Calculated properties

[r2SCAN meta-GGA] CaMgSi2N4 (Pc, #7): cell volume = 184.8 Å³, number of formula units Z = 2
[rVV10] SnVPt2Se8 (P2/m, #10): cell volume V (12 atoms) = 277.5 Å³
[vdW-DF2] cubic perovskite BaTiO3: conventional cell volume (Z = 1) = 69.00 Å³
[SevenNet-0 (machine-learned potential)] Li6Hf2Se7 (C2/c, #15): cell volume V = 1293 Å³, number of atoms in the cell = 60, volume per atom = 21.55 Å³